Computed values

Q: What does r2SCAN meta-GGA give for SrMgCuSi$_{2}$ (I$\bar{4}$m2)?
A: The volume of the conventional unit cell is 196.5 Å³ and the number of formula units Z is 2.

Task: estimate the PBE+D3(BJ) result for NbW2MoS8 (P-6m2).
Answer: volume of the conventional unit cell 211.7 Å³ and number of atoms in the cell 12

Q: What does r2SCAN meta-GGA give for CaMnPa$_{2}$O$_{8}$ (Cmmm)?
A: The volume of the conventional unit cell is 324.0 Å³ and the number of formula units Z is 2.

Q: What does r2SCAN meta-GGA give for Sm$_{4}$O$_{4}$Se$_{3}$ (Amm2)?
A: The volume of the conventional unit cell (22 atoms) is 422.6 Å³.

Task: estimate the r2SCAN-L result for PtNiAgAl$_{3}$ (P4mm).
Answer: volume of the conventional unit cell 85.44 Å³ and number of atoms in the cell 6

Task: estimate the vdW-DF-cx result for pyrite-type platinum diantimonide.
Answer: volume of the conventional unit cell 272.4 Å³ and number of formula units Z 4

Q: What does PET-OMAD-S (machine-learned potential) give for SrAl$_{2}$Si$_{2}$ (P$\bar{3}$m1)?
A: The volume of the conventional unit cell (5 atoms) is 110.7 Å³ and the volume per atom is 22.13 Å³.

Task: estimate the r2SCAN meta-GGA result for CoPtNi (Imm2).
Answer: volume of the conventional unit cell (6 atoms) 74.41 Å³

Task: estimate the PET-OMAD-S (machine-learned potential) result for TaNbP$_{2}$ (Imm2).
Answer: volume of the conventional unit cell 124.1 Å³ and number of formula units Z 2

Task: estimate the r2SCAN+rVV10 result for ZrSnPt2Se8 (Pm).
Answer: volume of the conventional unit cell (Z = 1) 287.9 Å³

Q: What does DFT (PBEsol) give for CaNiSnGe2 (I4mm)?
A: The volume of the conventional unit cell (Z = 2) is 196.8 Å³ and the volume per atom is 19.68 Å³.

Task: estimate the PET-OMat (a learned potential that was trained on PBE), at its own relaxed structure and not DFT's result for RhGa$_{3}$ (P4$_{2}$/mnm).
Answer: volume of the conventional unit cell (Z = 4) 290.9 Å³

Q: What does PBE+D3(BJ) give for TiSSe (P6$_{3}$mc)?
A: The volume of the conventional unit cell is 118.0 Å³ and the number of formula units Z is 2.

Q: What does HSE06+D3 give for Y$_{2}$CoSnO$_{6}$ (P2$_{1}$/c)?
A: The volume of the conventional unit cell (Z = 2) is 233.8 Å³.

Task: estimate the r2SCAN meta-GGA result for TiMnCo2 (P4/mmm) (remark: doubtful).
Answer: volume of the conventional unit cell (Z = 1) 50.09 Å³

Q: What does optB86b-vdW give for WRu3 (I4/mmm)?
A: The volume of the conventional unit cell (8 atoms) is 113.3 Å³.

Task: estimate the r2SCAN+rVV10 result for NdTmS$_{3}$ (P2$_{1}$/m).
Answer: volume of the conventional unit cell 896.8 Å³ and number of formula units Z 8

Task: estimate the SevenNet-l3i5 (machine-learned potential) result for Ag3CuAl6 (P-3m1).
Answer: volume of the conventional unit cell 163.8 Å³, number of formula units Z 1 and volume per atom 16.38 Å³

Q: What does WC give for AgBaCoH$_{6}$ (F$\bar{4}$3m)?
A: The volume of the conventional unit cell is 382.6 Å³ and the number of atoms in the cell is 36.

Q: What does EDIP (force field) give for silicon clathrate VIII?
A: The volume of the conventional unit cell is 1051 Å³ and the number of atoms in the cell is 46.

Q: What does DFT (PBEsol) give for InGa$_{2}$P$_{3}$ (P3m1)?
A: The volume of the conventional unit cell (Z = 1) is 130.9 Å³.

Task: estimate the PBE+D3(BJ) result for scandium monoselenide (F$\bar{4}$3m).
Answer: volume of the conventional unit cell (Z = 4) 213.5 Å³

Task: estimate the r2SCAN+rVV10 result for Cm2SiCl2 (P-3m1).
Answer: volume of the conventional unit cell (5 atoms) 136.4 Å³ and volume per atom 27.28 Å³

Task: estimate the DFT (PBEsol) result for Zr6HfAl (P-6m2).
Answer: volume of the conventional unit cell 171.1 Å³ and number of atoms in the cell 8

Task: estimate the MACE-MPA-0 (machine-learned potential) result for CoPt$_{2}$AgAl$_{4}$ (Pmmm).
Answer: volume of the conventional unit cell 113.7 Å³ and number of formula units Z 1

Q: What does BEEF-vdW give for monoclinic tungsten dioxide (P2$_{1}$/c)?
A: The volume of the conventional unit cell is 137.0 Å³ and the number of formula units Z is 4.

Q: What does HSEsol give for cubic thallium(III) oxide?
A: The volume of the conventional unit cell (Z = 16) is 1140 Å³.

Q: What does DFT (PBE) give for Cs2LiFeF6 (P-3m1)?
A: The volume of the conventional unit cell (Z = 1) is 182.9 Å³.

Q: What does PBEsol+D3 give for potassium hydrosulfide (P2$_{1}$/m)?
A: The volume of the conventional unit cell (Z = 2) is 130.1 Å³.

Task: estimate the r2SCAN meta-GGA result for YMnCo$_{3}$B (P6/mmm).
Answer: volume of the conventional unit cell 155.3 Å³ and number of atoms in the cell 12

Q: What does SevenNet-l3i5 (machine-learned potential) give for rhombohedral germanium telluride?
A: The volume of the conventional unit cell (hexagonal axes) is 170.6 Å³ and the number of formula units Z is 3.

Task: estimate the rVV10 result for C16H24Br4CuN2 (C2).
Answer: volume of the conventional unit cell (94 atoms) 1042 Å³ and volume per atom 11.09 Å³